Calculated properties

YCoCuSi2 (space group I-4m2) by DFT-r2SCAN → relative change in magnetic moment per unit volumetric strain, (dM/M)/(dV/V) 0.98, hydrostatic bulk modulus 130 GPa
ScFeC2 (space group P4/nmm, tetragonal) by DFT-r2SCAN → relative change in magnetic moment per unit volumetric strain, (dM/M)/(dV/V) 1.45, hydrostatic bulk modulus 177 GPa